compound & space group & case & functional & remark & result & measured \\
\hline
CoSi2 (cobalt disilicide) & I4/mcm, tetragonal & - & DFT-LDA & - & lowest ω_opt(Γ) (< 0 if imaginary) 179.0 cm⁻¹ & - \\
Ga2CuSc2 & C2/m, monoclinic & (010) facet, 8.2 Å film & HSE & - & theoretical electronic band gap 0.00 eV & - \\
RuRb2Br4Cl2 & C2/m, monoclinic & - & r²SCAN+rVV10 & - & density of states effective mass for electrons 9.2 m0; CB effective density of states at room temperature 7e+20 cm^-3; separation between the lowest conduction band and the next one of the same spin 0.00 eV; hole mass 4.9 m0; density-of-states mass md* for holes 9.0 m0; effective density of states in the valence band at room temperature 6.8e+20 cm^-3 & - \\
TbZn12 & I4/mmm & - & r²SCAN & - & worst-axis ρ0λ 20.2 ×10⁻¹⁶ Ω m² & - \\
PuPb2NaBr8 & P-1, triclinic & - & r²SCAN+rVV10 & - & plutonium site moment 4.81 μB & - \\
Pt2MgBa3O9 & P63/mmc, hexagonal & - & r²SCAN & - & V/N 13.8 Å³ per atom & - \\
GaIrRuHf & F-43m, cubic & - & r²SCAN & - & Bader volume averaged over Hf sites 11.5 Å3; Bader volume averaged over Ru sites 17.3 Å3; Bader volume averaged over Ir sites 20.5 Å3; Bader volume averaged over Ga sites 11.8 Å3 & - \\
SrGa2O4 & Ama2 & - & r²SCAN + spin-orbit coupling & - & r2SCAN-calculated gap including spin-orbit effects 3.42 eV & SrGa2O4 (phase not stated): optical gap 4.7 eV (optical absorption) \\
CuI2Br & P21/m, monoclinic & - & GGA-PBEsol & - & lowest ω_opt(Γ) (< 0 if imaginary) 24.71 cm⁻¹ & - \\
In2GeS & Pna21, orthorhombic & temperature: 900, bands: hse06, carriers: holes, doping: 19 & AMSET without the carriers' screening of phonons (r²SCAN's bands fitted to HSE06's, with spin-orbit coupling) & - & S (AMSET, p = 10¹⁹ cm⁻³, T = 900 K) 418 uV/K; AMSET power factor S²σ at optimal hole doping at 900 K 7.9 μW/(cm K²); maximum p-type power factor along the best axis at 900 K from AMSET 10.3 μW/(cm K²); best-to-worst-axis S²σ ratio at 900 K from AMSET, at the hole concentration that maximises the best-axis S²σ 2.3; figure of merit zT at 900 K and optimal hole doping, using an assumed value of κl 0.56 & - \\
Au5Pd5Ca2 & Pmmm, orthorhombic & - & r²SCAN & - & spectral width of the hyperbolic regime 0.00 eV; average interband ε₂ between 800 and 2500 nm 26 & - \\
MgMn2Ni9 & P4/mmm & - & r²SCAN & - & magnesium site moment -0.04 μB; manganese site moment 3.51 μB & - \\
Ti3IrSe8 & R-3m & - & r²SCAN+rVV10 & - & heat of formation -1.02 eV/atom & - \\
WTi4C4 & I4/m, tetragonal & - & r²SCAN & - & incompressibility 237 GPa & - \\
C8H4ClNO2 & Pna21, orthorhombic & - & HSE & - & theoretical smallest valence-to-conduction band separation at the same k-point 2.63 eV; theoretical band gap including spin-orbit coupling 2.63 eV & - \\
CrCuCaSe3 & P21/m, monoclinic & - & r²SCAN & - & density of states effective mass for electrons 2.6 m0; CB effective density of states at room temperature 1e+20 cm^-3; separation between the lowest conduction band and the next one of the same spin 0.15 eV; hole mass 0.83 m0; density-of-states mass md* for holes 1.9 m0; effective density of states in the valence band at room temperature 6.4e+19 cm^-3 & - \\
K2LiCu2Cl6 & C2/m & - & HSE & - & maximum absolute site-projected moment within Cu spheres 0.33 μB & - \\
ZnSrSbH & P4/nmm, tetragonal & - & r²SCAN & - & D(EF) with spin-orbit interaction 0.014 per eV per atom & - \\
α-quartz silica & P3221, trigonal & substitutional Cd impurity at the Si site & r²SCAN with HSE06 band edges & further charges may be stable & 0–0 transition energy for electron capture starting from charge state -1 3.47 eV; structural relaxation energy after a defect of charge -1 captures an electron 1.49 eV; average vibrational quantum for electron capture by a centre of charge -1 81 meV; classical electron capture barrier for charge state -1 0.66 eV; peak emission energy Eem for electron capture at charge -1 (if radiative) 1.98 eV; luminescence band width at room temperature for capture of an electron by the defect with charge -1 0.86 eV & - \\
Bi6IrO12 & R-3 & - & r²SCAN & - & mass per unit volume 10.10 g cm⁻³; formation energy ΔEcp relative to the most competing phases 57 meV/atom; atomisation energy per atom 4.03 eV/atom & - \\
glassy (SnO2)0.788(In2O3)0.158(Al2O3)0.055 & - & - & r²SCAN+rVV10 & a learned potential made the glass; this method failed its lab check; its conductivities tend to be low & thermal conductivity (Allen-Feldman, 600 K) 0.904 W/(m K) & - \\
C5H11NO5S & P-1, triclinic & - & r²SCAN+rVV10 shifted to the HSE06 gap & - & static refractive index n(0) 1.58; ε∞ 2.51; refractive index n (λ = 589 nm) 1.59; long-wavelength refractive-index anisotropy 0.055; birefringence at a wavelength of 589 nm 0.056; Abbe value 78 & - \\
InCu2Mg2 & C2/m, monoclinic & - & r²SCAN & - & C46 -12.3 GPa & - \\
Fe3Al(111) on PtS2(0001) & - & - & r²SCAN+rVV10 & this method failed a lab check: work of separation & interface separation energy 1.97 J m⁻² & - \\